First-principles data

Task: estimate the r²SCAN+rVV10 result for Ti2CoBiSr2O9 in P-3m1, trigonal.
Answer: net magnetic moment μ 0.00 μ_B/atom

Task: estimate the HSE06+D3 result for YLiBr4 in P2/m, monoclinic (uniaxial strain ∥ [010]: +2%).
Answer: mean atomic volume 30.6 Å^3/atom

Q: What does HSE06, corrected for spin-orbit coupling give for AgIO3 in Pca2_1, orthorhombic?
A: The calculated smallest direct band-gap energy Eg,dir is 4.06 eV.
Experimentally, AgIO3 (Pca21) has a band gap of 3.4 eV (approximate value).

Task: estimate the rMS-RPBEl result for VBaI4 in P2/m, monoclinic (uud spin arrangement).
Answer: net magnetic moment μ 0.17 μ_B/atom

Q: What does r²SCAN+rVV10 give for silicon calcium yttrium oxynitride glass (Si0.66Ca0.21Y0.13O1.07N0.437) (remark: a learned potential made the glass)?
A: The density d is 3.13 g/cm³.

Q: What does DFT-r2SCAN give for CoSbS in P213?
A: The elastic modulus c11 is 269 GPa, the elastic modulus c12 is 44.0 GPa and the elastic modulus c44 is 81.8 GPa.

Task: estimate the DFT-r2SCAN result for a (11-22)-oriented surface of hexagonal Al2CaO4.
Answer: surface energy 1.56 J/m^2

Q: What does DFT-r2SCAN give for CaB2O4 in P6/mcc, hexagonal?
A: The formation energy per atom is -2.74 eV/atom.
Experimentally, CaB2O4 (orthorhombic, Pbcn) has a formation enthalpy of -2031 kJ/mol.

Q: What does r²SCAN+U give for CeBaLiO3 in Cmcm, orthorhombic?
A: The maximum sphere-projected spin moment is 0.92 Bohr magnetons and the energy difference E_non-AM − EAM between the most stable non-altermagnetic and altermagnetic orders is -1.2 meV per magnetic atom.

Q: What does DFT-r2SCAN give for SnInZr in Cmcm, orthorhombic?
A: The bulk modulus K is 90 GPa.

Q: What does r²SCAN+rVV10 give for TaSeS in R3m, rhombohedral?
A: The formation energy per atom is -1.07 eV/atom.

Task: estimate the vdW-DF3-opt1 result for BaSb2B2O7 in R32, rhombohedral.
Answer: average electron effective mass 0.65 m_e

Task: estimate the r²SCAN+rVV10 result for Ca3SbP in Pnma, orthorhombic.
Answer: max. phonon frequency 345 cm⁻¹, highest longitudinal-optic mode frequency at the Brillouin zone centre 345 cm⁻¹, average phonon frequency ⟨ω⟩ 162 cm⁻¹, Debye temperature from the mean phonon frequency 311 K, widest phononic band gap 0 cm⁻¹ and ZPVE 30.2 meV atom⁻¹

Task: estimate the DFT-r2SCAN result for AuMn2MgN in P4/mmm, tetragonal.
Answer: electronic density of states N(EF) with SO coupling 0.33 per eV per atom

Task: estimate the DFT-r2SCAN result for Al9La2Ca in R-3m, rhombohedral.
Answer: calculated electronic band gap 0.00 eV

Task: estimate the DFT-HSE06 result for CuCo in R-3m, rhombohedral.
Answer: calculated electronic band gap 0.00 eV

Q: What does DFT-r2SCAN give for Ga3RhCa3Ge2 in P-62m, hexagonal (remark: metallic, and in good metals electrons carry most of the heat)?
A: The bulk/shear modulus ratio is 1.71, the longitudinal sound velocity is 4.84 km s⁻¹, the shear sound velocity is 2.78 km s⁻¹, the average acoustic velocity is 3.08 km s⁻¹, the θ_Debye is 338 K and the minimum phonon thermal conductivity is 0.78 W/m-K.

Task: estimate the DFT-PBEsol result for MgCdZnO3 in P3m1.
Answer: formation energy per atom -1.67 eV/atom

Task: estimate the DFT-r2SCAN result for Ni7Co in Fm-3m, cubic.
Answer: unit-cell parameter a 6.969 Å, ρ_calc 9.218 g/cm³ and average nearest-neighbour interatomic distance 2.464 Å

Task: estimate the r²SCAN+rVV10 result for C10H8Br2N2Pd in C2/c, monoclinic.
Answer: hole effective mass along the c axis 2.1 m_e and hole effective mass along a* 45 m_e

Q: What does DFT-HSE06 give for ZnCd4S5 in I-4, tetragonal?
A: The calculated smallest direct band-gap energy Eg,dir is 2.32 eV and the calculated energy gap including spin-orbit interaction is 2.30 eV.

Q: What does r²SCAN+rVV10 give for VRaSe3 in Cmc2_1, orthorhombic?
A: The Curie point is 100 K, the mean-field ordering temperature is 164 K, the Weiss temperature is 164 K, the magnon bandwidth W is 125 meV, the spin-wave stiffness is 265 meV Å² and the exchange constant A is 0.82 pJ/m.

Task: estimate the r²SCAN+rVV10 result for RbGePo3 in P-1, triclinic.
Answer: average Bader volume per Rb atom 30.3 Å³, average Bader volume per Ge atom 22.5 Å³ and average Bader volume per Po atom 47.3 Å³

Task: estimate the DFT-r2SCAN result for SnAgPr in P6_3mc, hexagonal.
Answer: optical reflectivity R at 450 nm 45 %, optical reflectivity R at 550 nm 53 %, optical reflectivity R at 633 nm 56 % and optical reflectivity R at 650 nm 57 %

Q: What does DFT-HSE06 give for AmHf(BO3)2 in R-3c?
A: The calculated smallest direct band-gap energy Eg,dir is 2.44 eV.

Task: estimate the DFT-r2SCAN result for NbPuRbO6 in C2, monoclinic.
Answer: formation energy relative to the convex hull 69 meV atom⁻¹, cohesive energy 5.72 eV/atom, ρ_calc 5.08 g/cm³ and E_form (SOC) -2.713 eV/atom

Q: What does DFT-r2SCAN give for ZrCuIn in P63mc?
A: The CIELAB lightness L* is 75, the redness (a*) is -2, the b* is 0.00 and the CIELAB chroma is 2.

Q: What does r²SCAN+rVV10 give for indium gallium oxide glass (In0.75Ga0.25O1.5) (remark: a learned potential made the glass; this method failed its lab check; its conductivities tend to be low)?
A: The thermal conductivity (Allen-Feldman, 100 K) is 0.451 W/m-K, the thermal conductivity (Allen-Feldman, 150 K) is 0.590 W/m-K, the thermal conductivity (Allen-Feldman, 200 K) is 0.685 W/m-K, the thermal conductivity (Allen-Feldman, 250 K) is 0.750 W/m-K, the thermal conductivity (Allen-Feldman, 400 K) is 0.848 W/m-K and the thermal conductivity (Allen-Feldman, 500 K) is 0.876 W/m-K.

Q: What does DFT-HSE06 give for LuInO3 in Pnma?
A: The calculated minimum direct energy gap is 4.096 eV.

Task: estimate the r²SCAN+rVV10 result for HfGaNaCl6 in P-31c, trigonal.
Answer: formation energy relative to the convex hull 43 meV atom⁻¹, cohesive energy 3.95 eV/atom, ρ_calc 3.29 g/cm³ and E_form (SOC) -1.867 eV/atom

Q: What does DFT-r2SCAN give for Ni6SiS2 in I4mm?
A: The average Bader volume per Ni atom is 10.3 Å³, the average Bader volume per Si atom is 10.8 Å³ and the average Bader volume per S atom is 17.4 Å³.

Q: What does PBEsol+DMFT give for VLiTe2 in P6_3/mmc, hexagonal (-1% (0001) biaxial strain)?
A: The largest long-lived d-shell local moment in the paramagnetic state is 0.307 Bohr magnetons and the max. instantaneous d moment is 2.064 Bohr magnetons.